{"compound": "Ac2AgIn", "space_group": "Fm-3m", "system": "(331) surface", "method": "r2SCAN+rVV10", "E_surf [J m-2]": 0.91}